Simulation summary

| formula | symmetry | functional | remark | result |
|---|---|---|---|---|
| C2 Ge1 Si2 | R3m, rhombohedral | r2SCAN+rVV10 | - | unit cell volume (hexagonal axes) 377.8 Å³; number of atoms in the cell 30 |
| Al3 Co4 Ga1 | Pmmm, orthorhombic | PET-OMat-S (machine-learned potential) | - | unit cell volume 93.42 Å³; number of formula units Z 1; volume per atom 11.68 Å³ |
| Ag1 Au2 Y1 | P4/mmm, tetragonal | PBEsol | - | unit cell volume (Z = 1) 78.56 Å³ |
| C6 Cr22 W1 | Fm3̄m, cubic | PBE | - | unit cell volume 1189 Å³; number of atoms in the cell 116; volume per atom 10.25 Å³ |
| Bi4Se3S3 | Pmn21 | r2SCAN+rVV10 | - | unit cell volume (20 atoms) 531.2 Å³ |
| As1 S2 Se1 Tl3 | Cm, monoclinic | MACE-MPA-0 (machine-learned potential) | - | unit cell volume (14 atoms) 421.3 Å³ |
| BeRe2O8 | C2/m | vdW-DF3-opt2 | - | unit cell volume 304.9 Å³; number of atoms in the cell 22 |
| CsKGeF6 | C2 | HSE06 | - | unit cell volume (18 atoms) 387.4 Å³ |
| Ca3 P4 U1 | P2/c, monoclinic | r2SCAN | - | unit cell volume 381.8 Å³; number of formula units Z 2 |
| Mn3 Nd3 Sb4 | Fdd2, orthorhombic | PBE | - | unit cell volume (Z = 8) 1984 Å³ |
| KLiCdSe2 | C2/m | SevenNet-0 (machine-learned potential) | - | unit cell volume (Z = 4) 577.5 Å³ |
| Be1 Pd1 Si1 | P6̄2m, hexagonal | r2SCAN | - | unit cell volume (Z = 3) 114.2 Å³ |
| 2H-SiC | P63mc | r2SCAN | - | unit cell volume (Z = 2) 41.36 Å³; volume per atom 10.34 Å³ |
| ordered W₀.₅Mo₀.₅S₂ | P3̄m1, trigonal | GFN1-xTB (tight binding) | doubtful: it relaxed to a cell whose proportions differ from the given one's by over 8% | unit cell volume (12 atoms) 207.5 Å³; volume per atom 17.29 Å³ |
| Au1 In2 Pd1 | P3̄m1, trigonal | HSE06 | - | unit cell volume 85.43 Å³; number of atoms in the cell 4 |
| Si3 Sn1 Ti6 Zr1 | R3m, rhombohedral | OFR2 | - | unit cell volume (hexagonal axes) 544.6 Å³; number of atoms in the cell 33 |
| La1 Si3 Ta1 | P6₃/mmc, hexagonal | r2SCAN | - | unit cell volume 193.9 Å³; number of atoms in the cell 10 |
| Bi1 Cs1 K2 | Fm3̄m, cubic | r2SCAN | - | unit cell volume 679.4 Å³; number of atoms in the cell 16; volume per atom 42.46 Å³ |
| Si1 Te4 V2 | P1̄, triclinic | r2SCAN+rVV10 | - | unit cell volume (Z = 2) 339.9 Å³; volume per atom 24.28 Å³ |
| Cd1 S1 | P6₃mc, hexagonal | rSCAN | - | unit cell volume (Z = 4) 203.4 Å³ |
| Al2 La1 O6 Y1 | I4̄2m, tetragonal | PBE | - | unit cell volume 216.0 Å³; number of atoms in the cell 20; volume per atom 10.80 Å³ |
| C1 F1 K1 O3 Pb1 | P6̄m2, hexagonal | r2SCAN | - | unit cell volume (7 atoms) 117.0 Å³ |
| Au4 Ti1 | C2/m, monoclinic | HSE06 | - | unit cell volume 170.9 Å³; number of atoms in the cell 10; volume per atom 17.09 Å³ |
| NbGa3 | I4/mmm | r2SCAN | - | unit cell volume (8 atoms) 125.4 Å³ |